Calculated properties

| Formula | Space group | Method | Result |
|---|---|---|---|
| Cr1 O6 Pb3 | Cmc21, #36 | r2SCAN+rVV10 shifted to the HSE06 gap | calculated onset–gap separation (E_onset − E_gap) 0.07 eV; direct absorption edge (α = 10 μm⁻¹) 2.57 eV; direct-transition absorption coefficient α(589 nm) 0.00 per μm; maximum theoretical PV efficiency for a 0.5-micrometer-thick absorber (direct absorption only) 15.7 % |
| Ba5 F2 N4 Ta1 | Amm2, #38 | r²SCAN | Bader volume averaged over Ba sites 27.0 Å^3; Bader volume averaged over Ta sites 13.2 Å^3; Bader volume averaged over N sites 19.4 Å^3; Bader volume averaged over F sites 15.3 Å^3 |